Q: What does MS1 give for SrPdO3 [P63mc]?
A: The conventional cell volume is 142.6 Å³, the number of atoms in the cell is 10 and the volume per atom is 14.26 Å³.

Task: estimate the PBE result for YCaRbTe3 [Cmcm, orthorhombic].
Answer: conventional cell volume (24 atoms) 968.0 Å³

Q: What does SevenNet-0 (machine-learned potential) give for FeBiO3 [R3m, rhombohedral]?
A: The unit cell volume (hexagonal axes, Z = 3) is 203.1 Å³ and the volume per atom is 13.54 Å³.

Task: estimate the r2SCAN result for RhAsSe [Pca21, orthorhombic].
Answer: conventional cell volume 212.8 Å³, number of atoms in the cell 12 and volume per atom 17.74 Å³

Task: estimate the PBEsol result for AlGa2As2P [P3m1, trigonal].
Answer: cell volume V (12 atoms) 262.6 Å³ and volume per atom 21.88 Å³

Q: What does r2SCAN+rVV10 give for SnAlGaTe [Cc, monoclinic]?
A: The conventional cell volume is 476.6 Å³ and the number of atoms in the cell is 16.

Q: What does HSE06+D3(BJ) give for Bi3LuO4Br4 [I4mm, tetragonal]?
A: The volume of the unit cell is 471.6 Å³ and the number of atoms in the cell is 24.

Task: estimate the r2SCAN+rVV10 result for antifluorite Rb2O.
Answer: unit-cell volume (12 atoms) 299.6 Å³